Calculated properties

## Ag1 Mg3 S4 (space group Pm3̄m, cubic)
DFT-r2SCAN results
wavelength (dip in reflectance): 490 nm
reflectance (dip in reflectance): 6 %

## Cu1 Ir1 Ti2 (space group Cmcm, orthorhombic)
DFT-r2SCAN results
wavelength (dip in reflectance): 460 nm
reflectance (dip in reflectance): 37 %

## Au2 La1 Sr1 (space group P4/mmm, tetragonal)
DFT-r2SCAN results
wavelength (dip in reflectance): 430 nm
reflectance (dip in reflectance): 18 %

## La2 Pt4 Si3 Ti1 (space group P4̄m2, tetragonal)
DFT-r2SCAN results
wavelength (dip in reflectance): 540 nm
reflectance (dip in reflectance): 40 %

## H1 P1 Sr1 Tc1 (space group P4/nmm, tetragonal)
DFT-r2SCAN results
wavelength (dip in reflectance): 700 nm
reflectance (dip in reflectance): 28 %

## LaPtSb (space group P63/mmc)
r2SCAN+rVV10 results
wavelength (dip in reflectance): 520 nm
reflectance (dip in reflectance): 38 %

## Y2ScRuGa3Ge2 (space group Amm2)
DFT-r2SCAN results
wavelength (dip in reflectance): 580 nm
reflectance (dip in reflectance): 46 %

## Ru1 S8 Ti4 (space group C2/m, monoclinic)
DFT-r2SCAN results
wavelength (dip in reflectance): 650 nm
reflectance (dip in reflectance): 34 %